Computed values

Formula & Space group & System & Functional & Remark & Formation energy with Fermi level at valence band top (charge 0) [eV] & Formation energy with Fermi level at valence band top (charge -1) [eV] \\
\hline
BaMgO2 & Cmcm, no. 63 & lithium-for-magnesium substitution, in the growth environment that most promotes this defect & r²SCAN with HSE06 band edges & further charges may be stable & 0.77 & 1.86 \\